Computed values

With r²SCAN, we obtain for orthorhombic WCo (space group Pmma) a unit cell volume (4 atoms) of 51.41 Å³.

Calculations on cubic perovskite strontium ferrate(IV) with HSE06 yield a unit cell volume (Z = 1) of 56.39 Å³ and a volume per atom of 11.28 Å³.

Calculations on rhombohedral MgBe4S2Se3 (space group R3m) with vdW-DF3-opt1 yield a unit cell volume (hexagonal axes, Z = 3) of 525.2 Å³ and a volume per atom of 17.51 Å³.

With r²SCANh, we obtain for orthorhombic Ir2Ga (space group Pnma) a volume of the conventional unit cell (Z = 4) of 167.5 Å³.

Calculations on hexagonal Ru5Ir (space group P-6m2) with PBEsol yield a unit cell volume of 80.52 Å³, a number of atoms in the cell of 6 and a volume per atom of 13.42 Å³.

With HSE06, we obtain for CuGe2P3 (space group Imm2) a unit-cell volume (Z = 2) of 230.9 Å³ and a volume per atom of 19.24 Å³.

Calculations on ceria (CeO2) (space group Fm-3m) with HSE06 yield a cell volume V (12 atoms) of 157.0 Å³ and a volume per atom of 13.08 Å³.

Calculations on CaCdF4 (space group P4/mmm) with AM05 yield a unit-cell volume (Z = 1) of 79.33 Å³ and a volume per atom of 13.22 Å³.

With r²SCAN, we obtain for tetragonal TaW2Mo13 (space group P4/mmm) a unit cell volume of 252.5 Å³ and a number of formula units Z of 1.

With PET-OMAD-S (machine-learned potential), we obtain for cubic Ru3Ir (space group Pm-3m) a unit cell volume (Z = 1) of 54.08 Å³ and a volume per atom of 13.52 Å³.

With PBEsol, we obtain for KRuSn2O6 (space group P4/mmm) a unit-cell volume of 129.8 Å³ and a number of formula units Z of 1.

Calculations on hexagonal Ti4AlN3 (space group P6_3/mmc) with PBEsol yield a unit cell volume of 177.1 Å³, a number of atoms in the cell of 16 and a volume per atom of 11.07 Å³.

With r²SCAN, we obtain for LiRh2Al (space group Fm-3m) a unit cell volume of 202.4 Å³ and a number of formula units Z of 4.

With vdW-DF3-opt2, we obtain for tetragonal Ta2Te (space group P4/nmm) a unit-cell volume (6 atoms) of 129.8 Å³ and a volume per atom of 21.63 Å³.

Calculations on tetragonal YRh2P2 (space group P4/nmm) with PBEsol yield a unit cell volume of 156.6 Å³ and a number of atoms in the cell of 10.

Calculations on NbVCl6 (space group R-3) with r²SCAN+U yield a unit cell volume (hexagonal axes) of 555.4 Å³ and a number of atoms in the cell of 24.

With MACE-MPA-0+D3(BJ) (machine-learned potential), we obtain for rhombohedral ScAlN2 (space group R-3m) a unit cell volume (hexagonal axes) of 116.8 Å³, a number of formula units Z of 3 and a volume per atom of 9.731 Å³.

With r²SCAN, we obtain for rhombohedral Mn4Co8Ga3As (space group R-3m) a unit cell volume (hexagonal axes, Z = 3) of 551.0 Å³.

Calculations on monoclinic SrMo5O8 (space group P2_1/c) with HSE06 yield a conventional cell volume of 645.1 Å³, a number of formula units Z of 4 and a volume per atom of 11.52 Å³.

With r²SCAN+rVV10, we obtain for orthorhombic Li2ZnBr4 (lithium zinc bromide) (space group Pnma) a volume of the unit cell of 671.4 Å³ and a number of atoms in the cell of 28.

Calculations on Mg5STe4 (space group R3m) with PBE yield a volume of the unit cell (hexagonal axes) of 959.1 Å³ and a number of atoms in the cell of 30.

With vdW-DF2, we obtain for helvine (Be3Mn4Si3O12S) a unit-cell volume of 591.6 Å³, a number of atoms in the cell of 46 and a volume per atom of 12.86 Å³.

Calculations on orthorhombic VMn2Pd6 (space group Fmmm) with r²SCAN yield a unit cell volume of 529.2 Å³ and a number of formula units Z of 4.

Calculations on orthorhombic TaC (tantalum carbide) (space group Immm) with MACE-MPA-0 (machine-learned potential) yield a unit-cell volume (Z = 2) of 44.65 Å³.

With r²SCAN+rVV10, we obtain for monoclinic Rb2LaInBr6 (space group P2_1/c) a cell volume V (20 atoms) of 760.6 Å³.

Calculations on tetragonal FeGa3 (iron trigallide) (space group P4_2/mnm) with r²SCAN0 yield a conventional cell volume of 241.9 Å³, a number of atoms in the cell of 16 and a volume per atom of 15.12 Å³.

Calculations on CsPt2Sn (space group P63/mmc) with r²SCAN yield a cell volume V (Z = 2) of 242.6 Å³ and a volume per atom of 30.33 Å³.

Calculations on rhombohedral CeOHI (space group R-3m) with MACE-MPA-0+D3(BJ) (machine-learned potential) yield a unit cell volume (hexagonal axes) of 453.2 Å³ and a number of formula units Z of 6.

Calculations on orthorhombic PdCu2Au (space group Pmmn) with r²SCAN yield a cell volume V (8 atoms) of 110.6 Å³.

Calculations on LiNbO3-type zinc metastannate (space group R3c) with rigid-ion Morse (force field) yield a volume of the conventional unit cell (hexagonal axes, 30 atoms) of 330.9 Å³.

Calculations on orthorhombic BaFe2GeSe6 (space group I222) with r²SCAN yield a unit cell volume of 1178 Å³ and a number of atoms in the cell of 40.

With r²SCAN, we obtain for orthorhombic SiP2H2 (space group Fdd2) a cell volume (40 atoms) of 652.4 Å³ and a volume per atom of 16.31 Å³.